First-principles data

| crystal | space group | system | theory | remark | result |
|---|---|---|---|---|---|
| In<sub>4</sub>AtBr<sub>3</sub> | Cmmm | - | r²SCAN+rVV10 | - | nearest-neighbour In–Br distance 3.23 Å; nearest-neighbour In–At distance 3.43 Å |
| rubidium copper mercury chloride (Rb<sub>3</sub>CuHg<sub>2</sub>Cl<sub>9</sub>) | C2/m | - | r²SCAN+U+rVV10 | - | 4p orbital population per Rb atom (occupied states) 6.0; occupied Rb 4p band centre relative to the VBM -9.32 eV; 3d orbital population per Cu atom (occupied states) 9.4; occupied Cu 3d band centre relative to the VBM -3.57 eV; 5d orbital population per Hg atom (occupied states) 9.9; occupied Hg 5d band centre relative to the VBM -5.90 eV |
| Ca<sub>0.375</sub>Sr<sub>0.625</sub>SnO<sub>3</sub> | Pnma | statistically disordered mixed crystal | r2SCAN | - | mean atomic volume 13 Å^3/atom |
| intermetallic Sc<sub>3</sub>HfCu<sub>2</sub> | P4/mmm | - | r2SCAN | - | modulus of elasticity in shear 45.2 GPa; modulus of elasticity 115 GPa; negative ratio of transverse to axial strain 0.28; mass density 6.41 g/cm3; bulk modulus 86.5 GPa |
| yttrium copper oxide (Y<sub>3</sub>CuO) | Pnma | - | r2SCAN | - | modulus of elasticity in shear 50 GPa; modulus of elasticity 126 GPa |
| barium bismuth phosphide (Ba<sub>6</sub>BiP<sub>3</sub>) | P2<sub>1</sub>/m | - | HSE06 + spin-orbit coupling | - | intrinsic carrier concentration at 600 K 4e+16 cm^-3; intrinsic carrier concentration at 900 K 1.2e+18 cm^-3 |
| C<sub>12</sub>H<sub>9</sub>ClFNO<sub>3</sub> | P-1 | - | HSE06 | - | calculated band gap 3.5 eV |
| barium neodymium oxide (BaNd<sub>2</sub>O<sub>4</sub>) | Pnma | 300 K | r2SCAN | - | cubic anharmonicity of the forces at classical thermal amplitudes as a percentage of the harmonic term 17; four-phonon percentage of the total scattering rate of heat-carrying phonons 11; percentage of lattice thermal conductivity from wave-like tunnelling 15 |
| Ta4NbC5 | I4/m | - | SevenNet-l3i5 (machine-learned potential) | - | lowest Γ-point phonon frequency excluding acoustic modes (imaginary reported as negative) 91.34 1/cm |
| AlOF | P41212 | - | r2SCAN | - | E<sub>f</sub> -3.5 eV atom⁻¹ |
| MgAg5Ga6 | C2/m | - | r2SCAN | - | absorption cross section per unit volume of a small sphere in water from 400 to 700 nm 11 μm²/μm³; absorption cross section per unit volume of a small sphere in water from 700 to 1350 nm 2.1 μm²/μm³ |
| post-aragonite SrCO3 | Pmmn | electrons | r²SCAN + spin-orbit coupling | - | Seebeck coefficient at 600 K and a carrier concentration of 1e+18 cm⁻³ -849 μV/K; Seebeck coefficient at 600 K and a carrier concentration of 1e+19 cm⁻³ -650 μV/K; Seebeck coefficient at 600 K and a carrier concentration of 1e+20 cm⁻³ -452 μV/K; Seebeck coefficient at 600 K and a carrier concentration of 1e+21 cm⁻³ -254 μV/K |
| rubidium copper bromide (Rb<sub>2</sub>Cu<sub>3</sub>Br<sub>8</sub>) | P-1 | - | r²SCAN+rVV10 | - | E<sub>hull</sub> 34 meV per atom; atomization energy per atom 2.88 eV atom⁻¹; mass density 4.30 g/cm3 |
| strontium aluminum neptunium oxide (Sr<sub>3</sub>Al<sub>2</sub>NpO<sub>9</sub>) | P-3m1 | - | r2SCAN | - | E<sub>hull</sub> 39 meV per atom; atomization energy per atom 6.10 eV atom⁻¹; mass density 6.35 g/cm3; heat of formation with spin-orbit effects included -3.284 eV atom⁻¹ |
| magnesium gold oxide (MgAuO<sub>2</sub>) | Cmmm | - | r2SCAN | without LO-TO splitting | top zone-centre optical mode 676 1/cm |
| GaAs/In<sub>0.375</sub>Ga<sub>0.625</sub>As<sub>0.4375</sub>P<sub>0.5625</sub> heterojunction, coherently strained to (001)-oriented GaAs | - | - | HSE06 + spin-orbit coupling | - | CBO (In<sub>0.375</sub>Ga<sub>0.625</sub>As<sub>0.4375</sub>P<sub>0.5625</sub> − GaAs) -0.00828 eV; VBO (GaAs − In<sub>0.375</sub>Ga<sub>0.625</sub>As<sub>0.4375</sub>P<sub>0.5625</sub>) 0.180 eV; calculated energy gap of GaAs 1.30 eV; calculated energy gap of In<sub>0.375</sub>Ga<sub>0.625</sub>As<sub>0.4375</sub>P<sub>0.5625</sub> 1.48 eV |